PBEsol on HSE06 bands gives electrons in diamond cubic Si (space group Fd-3m) (remark: The power factor isn't converged with the carriers' mesh of wavevectors) a DOS effective mass including valley degeneracy at 300 K of 1.1 mₑ, an effective DOS N_eff (T = 300 K) of 2.8 ×10¹⁹ per cm³, a modeled Seebeck coefficient at a carrier concentration of 1 × 10¹⁸ cm⁻³ and 300 K of -420 μV/K, a calculated maximum power factor S²σ at T = 300 K of 140 μW/(cm K²), an ion-clamped dielectric constant of 11.6 and a static relative permittivity of 11.6. PBEsol on HSE06 bands with spin–orbit coupling predicts that holes in wurtzite ZnSe (space group P63mc) has a DOS effective mass including valley degeneracy at 300 K of 0.68 mₑ, an effective DOS N_eff (T = 300 K) of 1.4 ×10¹⁹ per cm³, a modeled Seebeck coefficient at a carrier concentration of 1 × 10¹⁸ cm⁻³ and 300 K of 440 μV/K, a calculated maximum power factor S²σ at T = 300 K of 7.8 μW/(cm K²), an ion-clamped dielectric constant of 6.20 and a static relative permittivity of 9.1.